First-principles data

Crystal & Space group & System & Theory & Fractional four-phonon scattering rate Γ4/Γ_tot of heat-carrying phonons at 300 K from the HSE06 Boltzmann transport equation (BTE) [%] & Phonon MFP at 50% of cumulative κL at 300 K from the HSE06 Boltzmann transport equation [nm] \\
\hline
Sn3Te4 & No. 166 & - & HSE06+D3 & 8.1 & 18.9 \\
Cu2Mg(PO4)2 & No. 2 & temperature: 300 & hybrid DFT (HSE06) & 16.0 & 31.8 \\
Cu3MgFe2O8 & C2/m & temperature: 300 & hybrid DFT (HSE06) & 3.4 & 115.8 \\